When niobium dioxyfluoride (NbO2F) (space group Cc, monoclinic) is calculated with DFT (r2SCAN), the vibrational entropy at 50 K is 5.6 J/(mol K), the vibrational entropy at 100 K is 22.0 J/(mol K), the vibrational entropy at 200 K is 57.2 J/(mol K), the vibrational entropy at 298 K is 85.6 J/(mol K), the vibrational entropy at 600 K is 146.0 J/(mol K) and the vibrational entropy at 1000 K is 194.8 J/(mol K).

When α-AgSbS2 (space group C2/c) is calculated with DFT (r2SCAN), the vibrational entropy at 50 K is 33.2 J/(mol K), the vibrational entropy at 100 K is 69.6 J/(mol K), the vibrational entropy at 200 K is 122.8 J/(mol K), the vibrational entropy at 298 K is 158.8 J/(mol K), the vibrational entropy at 600 K is 226.0 J/(mol K) and the vibrational entropy at 1000 K is 276.4 J/(mol K). When AgSbS2 (phase not stated) is measured, the standard entropy is 175.1 J/(mol K) (298 K, EMF).

When chromium disulfide (CrS2) (space group R3m, rhombohedral) is calculated with r²SCAN+rVV10, the vibrational entropy at 50 K is 3.0 J/(mol K), the vibrational entropy at 100 K is 13.2 J/(mol K), the vibrational entropy at 200 K is 40.5 J/(mol K), the vibrational entropy at 298 K is 63.6 J/(mol K), the vibrational entropy at 600 K is 111.3 J/(mol K) and the vibrational entropy at 1000 K is 148.5 J/(mol K).

We ran DFT (r2SCAN) on ScWN3 (space group P21/m, monoclinic) and found that its vibrational entropy at 50 K is 6.0 J/(mol K), its vibrational entropy at 100 K is 21.0 J/(mol K), its vibrational entropy at 200 K is 55.5 J/(mol K), its vibrational entropy at 298 K is 87.0 J/(mol K), its vibrational entropy at 600 K is 158.5 J/(mol K) and its vibrational entropy at 1000 K is 218.0 J/(mol K).

We ran DFT (r2SCAN) on La2H4S (space group R-3m, rhombohedral) and found that its vibrational entropy at 50 K is 10.5 J/(mol K), its vibrational entropy at 100 K is 36.4 J/(mol K), its vibrational entropy at 200 K is 81.2 J/(mol K), its vibrational entropy at 298 K is 116.9 J/(mol K), its vibrational entropy at 600 K is 203.0 J/(mol K) and its vibrational entropy at 1000 K is 281.4 J/(mol K).

When YMoN3 (space group C2/c, monoclinic) is calculated with DFT (r2SCAN), the vibrational entropy at 50 K is 7.0 J/(mol K), the vibrational entropy at 100 K is 25.0 J/(mol K), the vibrational entropy at 200 K is 64.0 J/(mol K), the vibrational entropy at 298 K is 97.0 J/(mol K), the vibrational entropy at 600 K is 169.5 J/(mol K) and the vibrational entropy at 1000 K is 229.5 J/(mol K).

When Ba7Zr(BO3)6 (space group R-3, rhombohedral) is calculated with DFT (r2SCAN), the vibrational entropy at 50 K is 83 J/(mol K), the vibrational entropy at 100 K is 237 J/(mol K), the vibrational entropy at 200 K is 509 J/(mol K), the vibrational entropy at 298 K is 710 J/(mol K), the vibrational entropy at 600 K is 1155 J/(mol K) and the vibrational entropy at 1000 K is 1526 J/(mol K).

When Na6Be8O11 (space group P-1, triclinic) is calculated with DFT (r2SCAN), the vibrational entropy at 50 K is 25 J/(mol K), the vibrational entropy at 100 K is 100 J/(mol K), the vibrational entropy at 200 K is 260 J/(mol K), the vibrational entropy at 298 K is 403 J/(mol K), the vibrational entropy at 600 K is 742 J/(mol K) and the vibrational entropy at 1000 K is 1032 J/(mol K).